Computed values

Calculations on rutile ruthenia (+3.38% shear strain between [100] and [001]) with r2SCAN+D3(BJ)-ATM yield a density of states within about 0.2 eV of the Fermi level of 0.504 states/eV per atom, a Drude plasma energy (mean over directions) of 3.437 eV, a resistivity times mean free path, ρλ (mean over directions) of 13.73 10⁻¹⁶ Ω m², an energy relative to the unstrained cell of 4.496 meV/atom and a shear stress of 4.132 GPa. In experiments on unstrained RuO2 (P42/mnm), the plasma energy is 5.22 eV (Drude term of Drude-Lorentz fit, bulk).
Calculations on NiCu2Rb3Cl9 (P-3m1) with r2SCAN+U yield an electrons per atom (filled shells, Rb 4p) of 6.0, a band centre from the Fermi level (filled shells, Rb 4p) of -8.83 eV, an electrons per atom (filled shells, Cu 3d) of 9.5, a band centre from the Fermi level (filled shells, Cu 3d) of -2.96 eV, an electrons per atom (filled shells, Ni 3d) of 8.3 and a band centre from the Fermi level (filled shells, Ni 3d) of -3.61 eV.
With r2SCAN+rVV10 with HSE06 band edges, we obtain for the triclinic Bi4O7(010)/tetragonal TlInSe2(100) heterojunction a valence offset (film less substrate) of -0.107 eV and a conduction offset (film less substrate) of 1.04 eV.
Calculations on Zn3Co2Hf3 (P-62m) with r2SCAN yield a volume of 16 Å³ per atom.